Calculated properties

Y8Ni8RuBi7 [F-43m]; r2SCAN; net moment per formula unit 0.00 μB